Simulation summary

Task: estimate the r2SCAN and HSE06 result for CuFeS2 in I-42d.
Answer: elastic constant (C11) 110 GPa, elastic constant (C12) 71.1 GPa, elastic constant (C13) 71.6 GPa, elastic constant (C33) 105 GPa, elastic constant (C44) 34.6 GPa and elastic constant (C66) 34.8 GPa